{"compound": "KCmMo2O8", "space_group": "I-4", "method": "DFT (r2SCAN)", "electron mass (in the ab plane) [m_e]": 1.4, "electron mass (along c) [m_e]": 12}